When Ag3Ga7 (space group C2/m, #12) is calculated with r²SCAN, the distance to the convex hull is 97 meV/atom, the crystal binding energy relative to isolated atoms is 2.76 eV per atom, the DOS at the Fermi level is 0.31 per eV per atom, the band-structure Sommerfeld coefficient γ_band is 7.4 mJ/(mol K²) and the density is 7.69 g/cc. When Ca4TlPb3 (space group P4/mmm) is calculated with r²SCAN, the distance to the convex hull is 16 meV/atom, the crystal binding energy relative to isolated atoms is 2.97 eV per atom, the DOS at the Fermi level is 0.41 per eV per atom, the band-structure Sommerfeld coefficient γ_band is 7.76 mJ/(mol K²), the density is 6.89 g/cc and the formation energy E_f calculated with spin–orbit coupling (SOC) is -0.652 eV per atom. We ran r2SCAN+rVV10 on Bi2In3S7 (space group Cmc2_1, #36) and found that its distance to the convex hull is 124 meV/atom, its crystal binding energy relative to isolated atoms is 3.40 eV per atom, its DOS at the Fermi level is 0.29 per eV per atom, its band-structure Sommerfeld coefficient γ_band is 8.3 mJ/(mol K²), its density is 5.57 g/cc and its formation energy E_f calculated with spin–orbit coupling (SOC) is -0.475 eV per atom. When Hf2TaNb5 (space group I4/mmm) is calculated with r²SCAN, the distance to the convex hull is 57 meV/atom, the crystal binding energy relative to isolated atoms is 6.55 eV per atom, the DOS at the Fermi level is 1.42 per eV per atom, the band-structure Sommerfeld coefficient γ_band is 26.72 mJ/(mol K²), the density is 10.92 g/cc and the formation energy E_f calculated with spin–orbit coupling (SOC) is 0.051 eV per atom. We ran r²SCAN on VCr3Rh4 (space group I4/mmm, #139) and found that its distance to the convex hull is 38 meV/atom, its crystal binding energy relative to isolated atoms is 4.82 eV per atom, its DOS at the Fermi level is 0.84 per eV per atom, its band-structure Sommerfeld coefficient γ_band is 15.76 mJ/(mol K²) and its density is 9.44 g/cc. When HfRhPdSn (space group F-43m, #216) is calculated with r²SCAN, the distance to the convex hull is 68 meV/atom, the crystal binding energy relative to isolated atoms is 5.53 eV per atom, the DOS at the Fermi level is 0.53 per eV per atom, the band-structure Sommerfeld coefficient γ_band is 4.96 mJ/(mol K²), the density is 12.2 g/cc and the formation energy E_f calculated with spin–orbit coupling (SOC) is -0.737 eV per atom. When Mn21Si2C6 (space group R3, #146) is calculated with r²SCAN, the distance to the convex hull is 139 meV/atom, the crystal binding energy relative to isolated atoms is 4.23 eV per atom, the DOS at the Fermi level is 0.52 per eV per atom, the band-structure Sommerfeld coefficient γ_band is 35.4 mJ/(mol K²) and the density is 7.05 g/cc. We ran r²SCAN on ZrPdZn2 (space group F-43m, #216) and found that its distance to the convex hull is 33 meV/atom, its crystal binding energy relative to isolated atoms is 3.67 eV per atom, its DOS at the Fermi level is 0.37 per eV per atom, its band-structure Sommerfeld coefficient γ_band is 3.48 mJ/(mol K²) and its density is 8.49 g/cc.